compound & space group & case & theory & remark & result \\
\hline
Sc$_{2}$Ta$_{2}$Al$_{3}$ & P6/mmm, hexagonal & (0001) biaxial strain, ε = +1% & GGA-PBEsol & - & density of states within about 0.2 eV of the Fermi energy 0.589 states/eV per atom; ΔE vs. the undeformed cell 2.880 meV/atom; ⟨σ$_{∥}$⟩ (tension positive) 2.731 GPa \\
ordered W$_{0.25}$Mo$_{0.75}$N & Fmm2, orthorhombic & - & GGA-PBEsol & - & density of states within about 0.2 eV of the Fermi energy 0.549 states/eV per atom \\
SnGe & F-43m & -0.8% biaxial strain in the (001) plane & r²SCAN & - & density of states within about 0.2 eV of the Fermi energy 0.013 states/eV per atom; ΔE vs. the undeformed cell 1.237 meV/atom; ⟨σ$_{∥}$⟩ (tension positive) -0.798 GPa \\
AlB2-type MgB$_{2}$ & - & - & r²SCAN & - & density of states within about 0.2 eV of the Fermi energy 0.218 states/eV per atom; average Fermi velocity 8.784 10⁵ m/s \\
L12 TiPd$_{3}$ & Pm-3m, cubic & in the unit cell of TiZn$_{3}$ & PW91 & doubtful & density of states within about 0.2 eV of the Fermi energy 0.363 states/eV per atom \\
Cu2AlN2I & I-4m2 & (100) surface, 7.6 Å film & PBE+D3(BJ) & - & density of states within about 0.2 eV of the Fermi energy 0.648 states/eV per atom \\
AlB2-type NbB2 & P6/mmm & - & GGA-PBE & - & density of states within about 0.2 eV of the Fermi energy 0.353 states/eV per atom; average Fermi velocity 8.031 10⁵ m/s \\
MoReTe$_{4}$ & P-6m2, hexagonal & at 2 GPa & LDA & - & density of states within about 0.2 eV of the Fermi energy 0.668 states/eV per atom; maximum site-projected spin moment 0.000 μB \\